[HSE06] Fe4ZnGa [C2/m], (010) surface plane, 6.0 Å film: density of states within about 0.2 eV of the Fermi level = 0.344 states/eV per atom, spin polarisation near the Fermi level = -12.63 %, largest spin moment on one atom = 3.113 μB
[LDA] Hf4GaSi [I422]: density of states within about 0.2 eV of the Fermi level = 0.673 states/eV per atom